We ran r²SCAN on Sm2Ir2O7 [Fd-3m] (remark: 4f moments left out; the magnetic order is undecided) and found that its largest atomic magnetic moment is 0.50 Bohr magnetons, its saturation magnetization is 0.17 T, its magnitude of the spin polarisation of the Fermi-level density of states is 64 % and its FM stabilisation energy against the most favourable competing order is 0.0 meV per magnetic atom. When Mo4SeF16 [P-1] is calculated with r2SCAN+U+rVV10, the largest atomic magnetic moment is 1.74 Bohr magnetons, the saturation magnetization is 0.00 T and the FM stabilisation energy against the most favourable competing order is -6 meV per magnetic atom. When ScNi5 [P6/mmm] is calculated with r²SCAN, the largest atomic magnetic moment is 0.52 Bohr magnetons, the saturation magnetization is 0.30 T, the magnitude of the spin polarisation of the Fermi-level density of states is 51 % and the FM stabilisation energy against the most favourable competing order is 24 meV per magnetic atom. We ran r²SCAN on Mn2Pd5In [Pbam] and found that its largest atomic magnetic moment is 4.20 Bohr magnetons, its saturation magnetization is 0.88 T, its magnitude of the spin polarisation of the Fermi-level density of states is 53 % and its FM stabilisation energy against the most favourable competing order is 18 meV per magnetic atom. When CrHf15O32 [Cm] is calculated with r²SCAN (remark: the magnetic order is undecided), the largest atomic magnetic moment is 1.79 Bohr magnetons, the saturation magnetization is 0.05 T and the FM stabilisation energy against the most favourable competing order is 0.0 meV per magnetic atom. When VNiB3 [Cmcm] is calculated with r²SCAN (remark: the magnetic order is undecided), the largest atomic magnetic moment is 0.17 Bohr magnetons, the saturation magnetization is 0.00 T, the magnitude of the spin polarisation of the Fermi-level density of states is 0.00 % and the FM stabilisation energy against the most favourable competing order is -1 meV per magnetic atom. Measurements on LaFeO3 (Pnma) find an ordered moment of 4.6 μB (for Fe) and a saturation magnetisation of 0.008294 T (weak ferromagnetism of canted antiferromagnet). When rhombohedral LaFeO3 [R-3c] is calculated with HSE06, the largest atomic magnetic moment is 3.97 Bohr magnetons, the saturation magnetization is 0.00 T and the FM stabilisation energy against the most favourable competing order is -227 meV per magnetic atom. We ran r2SCAN+rVV10 on FeGa2Se4 [P-3m1] (remark: the magnetic order is undecided) and found that its largest atomic magnetic moment is 3.40 Bohr magnetons and its saturation magnetization is 0.00 T. We ran r²SCAN on LiMo3N4 [Pc] and found that its largest atomic magnetic moment is 0.74 Bohr magnetons, its saturation magnetization is 0.00 T and its FM stabilisation energy against the most favourable competing order is -77 meV per magnetic atom. We ran r²SCAN on Ni6AlSi [Fm-3m] and found that its largest atomic magnetic moment is 0.25 Bohr magnetons, its saturation magnetization is 0.16 T, its magnitude of the spin polarisation of the Fermi-level density of states is 67 % and its FM stabilisation energy against the most favourable competing order is 9 meV per magnetic atom. When VO2(B) is calculated with r2SCAN+U, the largest atomic magnetic moment is 1.05 Bohr magnetons, the saturation magnetization is 0.34 T, the magnitude of the spin polarisation of the Fermi-level density of states is 100 % and the FM stabilisation energy against the most favourable competing order is 7 meV per magnetic atom. When TiV2O4 [Cm] is calculated with r2SCAN+U, the largest atomic magnetic moment is 2.10 Bohr magnetons and the saturation magnetization is 0.00 T. When rhombohedral LaCuO3 is calculated with HSEsol, the largest atomic magnetic moment is 0.97 Bohr magnetons and the saturation magnetization is 0.00 T. We ran r2SCAN+rVV10 on Rb2NpO4 [I4/mmm] and found that its largest atomic magnetic moment is 0.94 Bohr magnetons, its saturation magnetization is 0.00 T and its FM stabilisation energy against the most favourable competing order is -13 meV per magnetic atom. When KYMnWO6 [P2_1] is calculated with r²SCAN, the largest atomic magnetic moment is 4.05 Bohr magnetons, the saturation magnetization is 0.00 T and the FM stabilisation energy against the most favourable competing order is -9 meV per magnetic atom. When ScW [P2/c] is calculated with r²SCAN (remark: the magnetic order is undecided), the largest atomic magnetic moment is 0.44 Bohr magnetons, the saturation magnetization is 0.00 T, the magnitude of the spin polarisation of the Fermi-level density of states is 0.00 % and the FM stabilisation energy against the most favourable competing order is -2 meV per magnetic atom.